r²SCAN gives Sr2Pd15Bi2 (space group R-3m) an interband ε2 (0.5 eV) of 88, an interband ε2 (0.75 eV) of 75, an interband ε2 (1 eV) of 53, an interband ε2 (1.25 eV) of 36, an interband ε2 (1.5 eV) of 29 and an interband ε2 (2 eV) of 21. r²SCAN gives Rb (space group Fm-3m) an interband ε2 (3 eV) of 0.16 and an interband ε2 (5 eV) of 0.05. r2SCAN+rVV10 gives Ba5La3Se8 (space group R-3m) an interband ε2 (3 eV) of 0.31 and an interband ε2 (5 eV) of 5.9. r²SCAN gives Sc2ZrRh (space group Imm2) an interband ε2 (3 eV) of 12 and an interband ε2 (5 eV) of 9.0. r²SCAN predicts that Sr2Au5Ga4 (space group #69) has an interband ε2 (3 eV) of 8.3 and an interband ε2 (5 eV) of 4.9. r²SCAN gives ScTiPd4 (space group #63) an interband ε2 (0.5 eV) of 46, an interband ε2 (0.75 eV) of 44, an interband ε2 (1 eV) of 34, an interband ε2 (1.25 eV) of 26, an interband ε2 (1.5 eV) of 23 and an interband ε2 (2 eV) of 23. r²SCAN predicts that ZrPt9In2 (space group P4/mmm) has an interband ε2 (0.5 eV) of 31, an interband ε2 (0.75 eV) of 40, an interband ε2 (1 eV) of 36, an interband ε2 (1.25 eV) of 24, an interband ε2 (1.5 eV) of 27 and an interband ε2 (2 eV) of 41. r²SCAN predicts that V2MoFe (space group P4/mmm) has an interband ε2 (0.5 eV) of 43, an interband ε2 (0.75 eV) of 41, an interband ε2 (1 eV) of 41, an interband ε2 (1.25 eV) of 34, an interband ε2 (1.5 eV) of 32 and an interband ε2 (2 eV) of 30. r²SCAN predicts that Sc6AlAs2Se3 (space group #12) has an interband ε2 (3 eV) of 8.6 and an interband ε2 (5 eV) of 8.5. r²SCAN gives SrRuGe3 (space group #107) an interband ε2 (0.5 eV) of 61, an interband ε2 (0.75 eV) of 43, an interband ε2 (1 eV) of 28, an interband ε2 (1.25 eV) of 35, an interband ε2 (1.5 eV) of 37 and an interband ε2 (2 eV) of 16. r²SCAN gives Ti3MnCo4 (space group R-3m) an interband ε2 (3 eV) of 29 and an interband ε2 (5 eV) of 8.8. r²SCAN predicts that Y2RuAl4Ge2 (space group #139) has an interband ε2 (0.5 eV) of 37, an interband ε2 (0.75 eV) of 30, an interband ε2 (1 eV) of 24, an interband ε2 (1.25 eV) of 20, an interband ε2 (1.5 eV) of 21 and an interband ε2 (2 eV) of 13.